Q: What does r2SCAN give for HfMn3P2 (C2/m)?
A: The unscreened plasma frequency is 2.08 eV, the √⟨v_F²⟩ is 2.22 ×10⁵ m/s, the ρ0λ product is 28.1 ×10⁻¹⁶ Ω m², the smallest principal plasma frequency is 1.82 eV, the largest intraband plasma frequency is 2.49 eV and the electrical resistivity times electron mean free path (ρ·λ) for transport along the best axis is 20.4 ×10⁻¹⁶ Ω m².

Task: estimate the PBE0 result for an oxygen self-interstitial next to an oxygen self-interstitial in HfZrO₄ (Pc) (ordered alloy phase) (remark: the host may rearrange around O_i–O_i(+4); O_i–O_i(+4) may not be converged; the host may rearrange around O_i(+2)).
Answer: binding energy Eb (positive = bound) for Oᵢ[+2] + Oᵢ[+2] -> (Oᵢ-Oᵢ)[+4] 0.20 eV

Q: What does r2SCAN with hybrid band edges give for amorphous Ba2Nb2O7 on 4H-SiC (remark: a learned potential made the glass)?
A: The valence band offset (barrier for holes) is 3.04 eV.

Task: estimate the rev-vdW-DF2 result for Na₂Zn₃(SeO₃)₄ (C2/c).
Answer: ΔEf -1.28 eV per atom

Task: estimate the HSE06 with spin–orbit coupling result for In₂Sn₃S₇ (P2₁/m).
Answer: undoped thermopower at 600 K with ∇T along the direction of best electrical conduction -145 μV K⁻¹, undoped thermopower at 900 K with ∇T along the direction of best electrical conduction -64 μV K⁻¹, zero-doping Seebeck coefficient at 600 K in the third most conductive principal direction -602 μV K⁻¹ and zero-doping Seebeck coefficient at 900 K in the third most conductive principal direction -409 μV K⁻¹

Task: estimate the r2SCAN with HSE06 band edges result for chlorine at the sulfur position in NaBS₂ (R-3c) (18e site at (0.24, 0, 0.25), most favorable growth conditions for the defect) (remark: further charges may be stable).
Answer: defect formation energy with EF halfway between the VBM and CBM 1.75 eV

Q: What does r2SCAN give for Sr₃Ag₄Ga₂ (C2/m)?
A: The CIE L* is 84, the a* (CIELAB colour) is -2, the CIELAB yellow-blue coordinate b* is 0.00 and the C*ab is 2.

Q: What does r2SCAN give for RbHf4N5 (R-3m)?
A: The modulus of rigidity (G) is 103 GPa and the E-modulus is 260 GPa.

Task: estimate the r2SCAN result for Ta₅MnRu₆ (Immm).
Answer: 5d-projected local density of states at the Fermi level per eV per tantalum atom 0.77, 3d-projected local density of states at the Fermi level per eV per manganese atom 0.15 and 4d-projected local density of states at the Fermi level per eV per ruthenium atom 0.69

Task: estimate the HSE06 with spin–orbit coupling result for conduction-band electrons in Zn₂Ti₃O₈ (P4₃32).
Answer: (PF/τ)_max (300 K) 3.6 ×10¹⁰ W/(m K² s) and (PF/τ)_max (600 K) 8.7 ×10¹⁰ W/(m K² s)

Task: estimate the r2SCAN result for Sc₃Te (Cmcm).
Answer: V/N 23.7 A^3/atom

Task: estimate the r2SCAN result for a (101)-oriented surface of Ca₂Pt₂Ge (Fdd2).
Answer: surface energy per unit area 1.06 J m⁻²

Task: estimate the r2SCAN+rVV10 result for Na₄SbI (I4₁/amd).
Answer: Vzz(Na) -1.46 ×10²¹ V/m², EFG asymmetry parameter η at the Na site 0.38, modulus of the sodium nuclear quadrupole coupling e²Qq/h 3.68 MHz, highest ν_NQR(Na) 1.88 MHz, Vzz(Sb) -2.79 ×10²¹ V/m² and EFG asymmetry parameter η at the Sb site 0.00

Q: What does r2SCAN give for a (010)-oriented surface of InGaO₃ (Pna2₁)?
A: The surface energy per unit area is 1.34 J m⁻².

Q: What does r2SCAN give for the 99Ru Mössbauer spectrum of K₄RuH₆ (R-3c)?
A: The Ru IS vs. Ru metal is -0.40 mm/s, the Mössbauer quadrupole coupling of ruthenium is 0.01 mm/s, the Vzz(Ru) is 0.083 ×10²¹ V/m² and the EFG asymmetry parameter η at the Ru site is 0.00.

Q: What does r2SCAN give for RuRh₅Al₆ (Immm)?
A: The resistivity × MFP, worst axis is 27.0 ×10⁻¹⁶ Ω m².

Q: What does r2SCAN give for InGaTe₂ (Cm)?
A: The highest phonon frequency at q = 0 for the cell used in the calculation is 228.8 cm-1.

Q: What does r2SCAN+rVV10 give for a-Si₅₅C₄₅ (2.680 g/cm3) (remark: a learned potential made the glass)?
A: The E-modulus is 238.658 GPa, the bond length averaged over all bonds is 1.978 Å, the formation energy E_f is 0.207 eV per atom and the p is -9.073 GPa.

Task: estimate the r2SCAN result for YNiSn₂ (Immm).
Answer: g(EF) 0.40 per eV per atom

Q: What does r2SCAN+U give for NiO (Fm-3m)?
A: The one-dimensional rms displacement of Ni atoms at 298 K is 0.059 Å and the one-dimensional rms displacement of O atoms at 298 K is 0.068 Å.

Q: What does r2SCAN give for AgSc(SeO₃)₂ (Pnma)?
A: The Bader volume averaged over Ag sites is 20.4 Å³, the Bader volume averaged over Sc sites is 8.4 Å³, the Bader volume averaged over Se sites is 15.2 Å³ and the Bader volume averaged over O sites is 14.1 Å³.

Task: estimate the r2SCAN result for the (105) surface of Sc3P2S (Immm).
Answer: surface energy per unit area 0.99 J m⁻²

Task: estimate the r2SCAN with spin–orbit coupling result for Cd₂Sn₂Sb₃As (C2) (remark: The undoped crystal's own electrons and holes change the coefficient by 10 μV/K or more up to 10¹⁹ per cm³ at 300 K, up to 10¹⁹ at 600 K and up to 10²⁰ at 900 K, and the second set's often at heavier doping and lower temperature too. Those values, of which some even have their sign reversed, hang on the gap, and on giving electrons and holes the same relaxation time. r2SCAN usually makes a gap too narrow. HSE06 gives these bands a gap of 0.04 eV).
Answer: undoped electrical conductivity over relaxation time along the best-conducting direction at 300 K 0.53 ×10¹⁸ per Ω m s, undoped electrical conductivity over relaxation time along the best-conducting direction at 600 K 1.5 ×10¹⁸ per Ω m s, undoped electrical conductivity over relaxation time along the best-conducting direction at 900 K 3.1 ×10¹⁸ per Ω m s, undoped σ/τ along the second-best conducting axis at 300 K 0.34 ×10¹⁸ per Ω m s, undoped σ/τ along the second-best conducting axis at 600 K 1.1 ×10¹⁸ per Ω m s and undoped σ/τ along the second-best conducting axis at 900 K 2.4 ×10¹⁸ per Ω m s

Q: What does r2SCAN+rVV10 give for KLiCe₂Se₄ (Cmcm)?
A: The shortest Li–Se bond length is 2.51 Å, the shortest Ce–Se bond length is 2.94 Å and the shortest K–Se bond length is 3.33 Å.

Q: What does r2SCAN give for Ca₂Pt₂Al₃ (C2/m)?
A: The real part of the dielectric function at 633 nm is -4.1 and the dielectric loss factor ε″ at 633 nm wavelength is 13.

Q: What does r2SCAN give for TiPd₉Sn₂ (P4/mmm)?
A: The real part of the dielectric function at 633 nm is -2.8 and the dielectric loss factor ε″ at 633 nm wavelength is 38.

Task: estimate the HSE06 result for C₁₄H₆BiClN₂O₄ (P-1).
Answer: calculated min. direct gap 3.29 eV, calculated Eg^SOC 3.19 eV and calculated smallest direct gap including spin–orbit coupling (SOC) 3.25 eV

Q: What does r2SCAN give for PdPt₂Sn₆ (P-3m1)?
A: The Pd 4d orbital occupancy per atom is 9.3, the palladium 4d band centre (filled states only, Fermi level at zero) is -3.89 eV, the Pt 5d orbital occupancy per atom is 9.0, the platinum 5d band centre (filled states only, Fermi level at zero) is -4.08 eV, the Sn 5s orbital occupancy per atom is 1.5 and the tin 5s band centre (filled states only, Fermi level at zero) is -7.57 eV.

Q: What does r2SCAN with spin–orbit coupling give for conduction-band electrons in Na₂BaSi₂O₆ (P2₁)?
A: The thermoelectric power (TEP) at 300 K with doping of 1e+18 per cubic centimetre is -394 μV K⁻¹, the thermoelectric power (TEP) at 300 K with doping of 1e+19 per cubic centimetre is -204 μV K⁻¹ and the thermoelectric power (TEP) at 300 K with doping of 1e+20 per cubic centimetre is -64 μV K⁻¹.

Q: What does r2SCAN give for Li₈SbS₆ (R-3)?
A: The E(VB) − E(VB−1) in the spin channel of the valence-band maximum is 0.83 eV.

Task: estimate the WC result for NaLiZnSe2 (P3m1).
Answer: direction-averaged hole mass mh (harmonic mean) 0.443 mₑ

Q: What does r2SCAN give for Tl₂ZrF₆ (P-3m1) (at a pressure of 7.5 GPa)?
A: The V/N is 14.8 A^3/atom.